Compound & Theory & Remark & Thermal conductivity at room temperature from Allen-Feldman theory [W/m·K] & Thermal diffusivity (300 K) [mm²/s] \\
\hline
a-Si$_{0.13}$B$_{0.675}$N$_{0.195}$:H (23 at.% H, 2.345 g/cm3) & r2SCAN+rVV10 & a learned potential made the glass; this method failed its lab check; its conductivities tend to be low & 1.11 & 0.473 \\
amorphous C86H14 at 2.165 g/cm³ & r2SCAN+rVV10 & a learned potential made the glass; this method failed its lab check; its conductivities tend to be low & 1.57 & 0.899 \\
amorphous Si77Mg23 oxynitride with 32% N & r2SCAN+rVV10 & a learned potential made the glass; this method failed its lab check; its conductivities tend to be low & 1.09 & 0.524 \\
amorphous Al56Zr26Hf18 oxynitride with 50% N & r2SCAN+rVV10 & a learned potential made the glass; this method failed its lab check; its conductivities tend to be low & 0.927 & 0.392 \\
amorphous As40S50Se10 & r2SCAN+rVV10 & a learned potential made the glass; this method failed its lab check; its conductivities tend to be low & 0.178 & 0.126 \\
an amorphous solid of 49.3% PbO, 50.7% SiO2 by moles & r2SCAN+rVV10 & a learned potential made the glass; this method failed its lab check; its conductivities tend to be low & 0.423 & 0.232 \\